CaCu2Si2 (No. 139); r2SCAN+rVV10, for the best-conducting or the mean polarisation; energy of the lowest plasmon for the best-conducting or the mean polarisation: 15.19 eV